First-principles data

## rhombohedral Sr3MgPtO6(10-11) slab (#167), Sr termination above O, from the bulk band edges
r2SCAN results
surface electron affinity: 0.83 eV

## trigonal Na3V5O14 (#157)
r2SCAN results
energy above hull: 51 meV/atom
cohesive energy: 5.47 eV/atom
density: 2.96 g/cm³

## CaLaLiSSe2 (Cmcm)
PBEsol results
bulk modulus: 47 GPa

## monoclinic CaEu2NbO6 (#14)
r2SCAN results
plasma frequency: 0.27 eV
rms Fermi velocity: 0.16 ×10⁵ m/s
resistivity times mean free path: 116 ×10⁻¹⁶ Ω m²
lowest plasma frequency: 0.09 eV
highest plasma frequency: 0.42 eV
resistivity times mean free path along best axis: 52.4 ×10⁻¹⁶ Ω m²

## cubic BNbO4 (#216)
HSE06+BSE results
binding energy of the lowest direct exciton: 2.112 eV
energy of the lowest bright exciton: 4.433 eV
refractive index at 589 nm with excitons: 1.765

## glassy Si64C26O10 (ρ = 2.358 g/cm³)
r²SCAN+rVV10 results
remark: a learned potential made the glass
harmonic heat capacity (100 K): 0.244 J/(g K)
harmonic heat capacity (150 K): 0.418 J/(g K)
harmonic heat capacity (200 K): 0.560 J/(g K)
harmonic heat capacity (250 K): 0.669 J/(g K)
harmonic heat capacity (300 K): 0.754 J/(g K)
harmonic heat capacity (400 K): 0.868 J/(g K)

## ilmenite-type NiMnO3
r2SCAN results
mean spins with what they induce (Ni): 1.85 μB
mean spins with what they induce (Mn): 2.84 μB

## triclinic C15H17N3O (#2)
r²SCAN+rVV10 results
shear modulus: 4.6 GPa
Young's modulus: 12.3 GPa
Poisson ratio: 0.34
density: 1.37 g/cm³
hydrostatic bulk modulus: 12.9 GPa
universal anisotropy index: 2.0

## ilmenite-type zinc metatitanate
r2SCAN results
elastic constant (C15): -6.8 GPa

## SrGaBrCl2 (P21/m)
r²SCAN with spin–orbit coupling results
r2SCAN gap with the coupling: 3.69 eV

## C12H8Br2N4Ni (P-1)
r²SCAN+rVV10 results
calculated band gap: 1.90 eV

## Zr2IrGa3 (Cm)
r2SCAN results
reflectance (450 nm): 50 %
reflectance (550 nm): 49 %
reflectance (633 nm): 53 %
reflectance (650 nm): 54 %

## KPO3NH3 (P21/c)
r2SCAN results
isochoric specific heat at 298 K: 0.850 J/(g K)

## trigonal Cu4Zn3Al2 (#164)
r2SCAN results
mean interband ε2 from 800 to 2500 nm: 6.3

## glassy ZrO2-TiO2 (molar ratio 60:40)
r²SCAN+rVV10 results
remark: a learned potential made the glass
Cahill-Pohl minimum thermal conductivity at 300 K: 1.1 W/(m K)
Cahill-Pohl minimum thermal conductivity at high temperature: 1.3 W/(m K)
longitudinal speed of sound: 6.18 km/s
transverse speed of sound: 3.27 km/s

## tetragonal Fe2TeS6 (#136), at 20 GPa
r2SCAN results
lattice constant a: 5.153 Å
lattice constant c: 10.61 Å
density: 5.089 g/cm³
mean distance to the nearest neighbour: 2.193 Å
shortest distance from S to its first shell of neighbours: 2.159 Å
longest distance from S to its first shell of neighbours: 2.481 Å

## trigonal Sr2H3Br (#164)
r²SCAN+D3(BJ) results
mean electronic relative permittivity: 3.930
long-wavelength refractive index (mean over directions): 1.982
birefringence (extraordinary less ordinary index): -0.076

## tetragonal Ru2CoAl3 (#123), neutral aluminum vacancy (8-fold site), 24-atom cell
LDA results
density of states within about 0.4 eV of the Fermi level: 0.836 states/eV per atom

## triclinic C16H18RuS2 (#2)
r²SCAN+rVV10 results
mean Bader charge (Ru): 0.76 e
mean Bader charge (C): -0.07 e
mean Bader charge (H): 0.04 e
mean Bader charge (S): -0.22 e

## tetragonal Ba6Fe8S15 (#87)
r2SCAN results
bulk over shear modulus: 1.98
longitudinal sound speed: 4.25 km/s
transverse sound speed: 2.33 km/s
mean sound speed: 2.60 km/s
Debye temperature: 271 K
minimum lattice thermal conductivity: 0.61 W/(m K)

## cubic Cu4Al (#198), lead substitutional on aluminum, 12.5% Pb
PBEsol results
density of states within about 0.4 eV of the Fermi level: 0.254 states/eV per atom

## monoclinic Mg2ZnTe3 (#9), tellurium vacancy, site 4a at 0.38 0.08 0.14
DD-RSH-CAM results
transition level above valence band (+2/0): 1.78 eV
transition level below conduction band (+2/0): 1.76 eV
transition level above valence band (0/-2): 2.62 eV
transition level below conduction band (0/-2): 0.92 eV

## tetragonal MnPdAu2 (#123)
r2SCAN results
absorption of a small sphere in water (400 to 700 nm): 18 μm²/μm³
absorption of a small sphere in water (700 to 1350 nm): 6.3 μm²/μm³

## monoclinic terbium oxide hydroxide (#11)
r2SCAN results
distance to the next valence band: 0.37 eV